DFT results

formula, symmetry, method, bulk modulus B [GPa]
CuPd₂Y₄, R3̄m, DFT (r2SCAN), 73